Simulation summary

We ran r2SCAN+U with spin–orbit coupling on hole-type charge carriers in orthorhombic Li2NiO2 and found that its maximum PF/τ at 300 K is 22 ×10¹⁰ W/(m K² s), its maximum PF/τ at 600 K is 47 ×10¹⁰ W/(m K² s) and its maximum PF/τ at 900 K is 59 ×10¹⁰ W/(m K² s).

We ran r2SCAN with spin–orbit coupling on hole-type charge carriers in Sr2IrNbO6 (C2/m, No. 12) (remark: The undoped crystal's own electrons and holes change the coefficient by 10 μV/K or more up to 10¹⁸ per cm³ at 900 K, and the second set's often at heavier doping and lower temperature too. Those values hang on the gap, and on giving electrons and holes the same relaxation time. r2SCAN usually makes a gap too narrow. HSE06 gives these bands a gap of 2.55 eV) and found that its maximum PF/τ at 300 K is 21 ×10¹⁰ W/(m K² s), its maximum PF/τ at 600 K is 35 ×10¹⁰ W/(m K² s) and its maximum PF/τ at 900 K is 42 ×10¹⁰ W/(m K² s).

We ran r2SCAN with spin–orbit coupling on electrons as charge carriers in CaLa2Te4 (I-42d, No. 122) and found that its maximum PF/τ at 300 K is 14 ×10¹⁰ W/(m K² s), its maximum PF/τ at 600 K is 31 ×10¹⁰ W/(m K² s) and its maximum PF/τ at 900 K is 41 ×10¹⁰ W/(m K² s).

We ran r2SCAN with spin–orbit coupling on hole-type charge carriers in InTaO3 (C2/m, No. 12) and found that its maximum PF/τ at 300 K is 16 ×10¹⁰ W/(m K² s), its maximum PF/τ at 600 K is 24 ×10¹⁰ W/(m K² s) and its maximum PF/τ at 900 K is 27 ×10¹⁰ W/(m K² s).

When electrons as charge carriers in MgHg2CdTe4 (I-42m, No. 121) is calculated with r2SCAN with spin–orbit coupling (remark: The undoped crystal's own electrons and holes change the coefficient by 10 μV/K or more up to 10¹⁸ per cm³ at 900 K, and the second set's often at heavier doping and lower temperature too. Those values hang on the gap, and on giving electrons and holes the same relaxation time. r2SCAN usually makes a gap too narrow. HSE06 gives these bands a gap of 0.85 eV), the maximum PF/τ at 300 K is 0.94 ×10¹⁰ W/(m K² s), the maximum PF/τ at 600 K is 4.2 ×10¹⁰ W/(m K² s) and the maximum PF/τ at 900 K is 11 ×10¹⁰ W/(m K² s).

We ran r2SCAN with spin–orbit coupling on electrons in NaAsF6 (Fm-3m) and found that its maximum PF/τ at 300 K is 3.8 ×10¹⁰ W/(m K² s), its maximum PF/τ at 600 K is 10 ×10¹⁰ W/(m K² s) and its maximum PF/τ at 900 K is 18 ×10¹⁰ W/(m K² s).

We ran HSE06 with spin–orbit coupling on hole-type charge carriers in Ag2SiS3 (Cc, No. 9) and found that its maximum PF/τ at 300 K is 21 ×10¹⁰ W/(m K² s), its maximum PF/τ at 600 K is 28 ×10¹⁰ W/(m K² s) and its maximum PF/τ at 900 K is 30 ×10¹⁰ W/(m K² s).

When hole-type charge carriers in Zn4TeSe2S (I-42m, No. 121) is calculated with HSE06 with spin–orbit coupling, the peak relaxation-time-normalized power factor at 300 K with S at least 100 μV K⁻¹ in absolute value is 6.8 ×10¹⁰ W/(m K² s).

We ran r2SCAN with spin–orbit coupling on holes in MgZn2O3 (Cc) and found that its maximum PF/τ at 300 K is 23 ×10¹⁰ W/(m K² s), its maximum PF/τ at 600 K is 50 ×10¹⁰ W/(m K² s) and its maximum PF/τ at 900 K is 63 ×10¹⁰ W/(m K² s).

When electrons in Ag3ZrF7 (Cm) is calculated with HSE06 with spin–orbit coupling, the maximum PF/τ at 300 K is 3.5 ×10¹⁰ W/(m K² s), the maximum PF/τ at 600 K is 9.6 ×10¹⁰ W/(m K² s) and the maximum PF/τ at 900 K is 17 ×10¹⁰ W/(m K² s).

When electrons in SrP3 (C2/m) is calculated with HSE06 with spin–orbit coupling, the peak relaxation-time-normalized power factor at 300 K with S at least 100 μV K⁻¹ in absolute value is 7.4 ×10¹⁰ W/(m K² s).

When electrons as charge carriers in ordered Ga0.5Al0.5O (R-3m, No. 166) is calculated with r2SCAN with spin–orbit coupling (remark: The undoped crystal's own electrons and holes change the coefficient by 10 μV/K or more up to 10²⁰ per cm³ at 300 K, up to 10²⁰ at 600 K and up to 10²⁰ at 900 K, and the second set's often at heavier doping and lower temperature too. Those values, of which some even have their sign reversed, hang on the overlap, and on giving electrons and holes the same relaxation time. r2SCAN can close a real gap. HSE06 gives these bands a gap of 0.08 eV), the maximum PF/τ at 300 K is 23 ×10¹⁰ W/(m K² s), the maximum PF/τ at 600 K is 74 ×10¹⁰ W/(m K² s) and the maximum PF/τ at 900 K is 140 ×10¹⁰ W/(m K² s).

When hole-type charge carriers in As2Te2Se (R-3m, No. 166) is calculated with HSE06 with spin–orbit coupling, the maximum PF/τ at 300 K is 22 ×10¹⁰ W/(m K² s) and the maximum PF/τ at 600 K is 60 ×10¹⁰ W/(m K² s).

We ran r2SCAN with spin–orbit coupling on electrons in spinel Y2MgS4 (Fd-3m) and found that its maximum PF/τ at 300 K is 4.1 ×10¹⁰ W/(m K² s), its maximum PF/τ at 600 K is 15 ×10¹⁰ W/(m K² s) and its maximum PF/τ at 900 K is 31 ×10¹⁰ W/(m K² s).

When electrons as charge carriers in La2WN4 (Fddd, No. 70) is calculated with r2SCAN with spin–orbit coupling, the maximum PF/τ at 300 K is 3.1 ×10¹⁰ W/(m K² s), the maximum PF/τ at 600 K is 8.4 ×10¹⁰ W/(m K² s) and the maximum PF/τ at 900 K is 15 ×10¹⁰ W/(m K² s).

When electrons as charge carriers in ZrCoP (Pnma, No. 62) is calculated with r2SCAN with spin–orbit coupling (remark: The undoped crystal's own electrons and holes change the coefficient by 10 μV/K or more up to 10²⁰ per cm³ at 300 K, up to 10²¹ at 600 K and up to 10²¹ at 900 K, and the second set's often at heavier doping and lower temperature too. Those values hang on the overlap, and on giving electrons and holes the same relaxation time. r2SCAN can close a real gap. HSE06 gives these bands no gap), the maximum PF/τ at 300 K is 3.3 ×10¹⁰ W/(m K² s), the maximum PF/τ at 600 K is 12 ×10¹⁰ W/(m K² s) and the maximum PF/τ at 900 K is 14 ×10¹⁰ W/(m K² s).

When electrons in galena (PbS) (Fm-3m) is calculated with HSE06 with spin–orbit coupling, the maximum PF/τ at 300 K is 4.6 ×10¹⁰ W/(m K² s), the maximum PF/τ at 600 K is 18 ×10¹⁰ W/(m K² s) and the maximum PF/τ at 900 K is 40 ×10¹⁰ W/(m K² s).

When holes in Ba2ZnWO6 (Fm-3m) is calculated with HSE06 with spin–orbit coupling, the maximum PF/τ at 300 K is 67 ×10¹⁰ W/(m K² s), the maximum PF/τ at 600 K is 95 ×10¹⁰ W/(m K² s) and the maximum PF/τ at 900 K is 100 ×10¹⁰ W/(m K² s).

We ran r2SCAN with spin–orbit coupling on hole-type charge carriers in TiRuRhGa (F-43m, No. 216) (remark: The undoped crystal's own electrons and holes change the coefficient by 10 μV/K or more up to 10²⁰ per cm³ at 300 K, up to 10²⁰ at 600 K and up to 10²⁰ at 900 K, and the second set's often at heavier doping and lower temperature too. Those values, of which some even have their sign reversed, hang on the overlap, and on giving electrons and holes the same relaxation time. HSE06 gives these bands a gap of 0.09 eV) and found that its maximum PF/τ at 300 K is 4.3 ×10¹⁰ W/(m K² s), its maximum PF/τ at 600 K is 14 ×10¹⁰ W/(m K² s) and its maximum PF/τ at 900 K is 25 ×10¹⁰ W/(m K² s).

When holes in Ba3In4O9 (R32) is calculated with HSE06 with spin–orbit coupling, the maximum PF/τ at 300 K is 29 ×10¹⁰ W/(m K² s), the maximum PF/τ at 600 K is 33 ×10¹⁰ W/(m K² s) and the maximum PF/τ at 900 K is 37 ×10¹⁰ W/(m K² s).

We ran r2SCAN with spin–orbit coupling on hole-type charge carriers in Sc2TeSe2 (Immm, No. 71) (remark: The undoped crystal's own electrons and holes change the coefficient by 10 μV/K or more up to 10¹⁸ per cm³ at 900 K, and the second set's often at heavier doping and lower temperature too. Those values hang on the gap, and on giving electrons and holes the same relaxation time. r2SCAN usually makes a gap too narrow. HSE06 gives these bands a gap of 1.16 eV) and found that its maximum PF/τ at 300 K is 8.0 ×10¹⁰ W/(m K² s), its maximum PF/τ at 600 K is 22 ×10¹⁰ W/(m K² s) and its maximum PF/τ at 900 K is 36 ×10¹⁰ W/(m K² s).

We ran HSE06 with spin–orbit coupling on hole-type charge carriers in Na3AlP2 (Ibam, No. 72) and found that its maximum PF/τ at 300 K is 23 ×10¹⁰ W/(m K² s), its maximum PF/τ at 600 K is 50 ×10¹⁰ W/(m K² s) and its maximum PF/τ at 900 K is 61 ×10¹⁰ W/(m K² s).

When electrons as charge carriers in wurtzite beryllium sulfide is calculated with r2SCAN with spin–orbit coupling, the peak relaxation-time-normalized power factor at 300 K with S at least 100 μV K⁻¹ in absolute value is 5.7 ×10¹⁰ W/(m K² s).

We ran HSE06 with spin–orbit coupling on hole-type charge carriers in BaSnV2O8 (C2/m, No. 12) and found that its maximum PF/τ at 300 K is 10 ×10¹⁰ W/(m K² s), its maximum PF/τ at 600 K is 22 ×10¹⁰ W/(m K² s) and its maximum PF/τ at 900 K is 28 ×10¹⁰ W/(m K² s).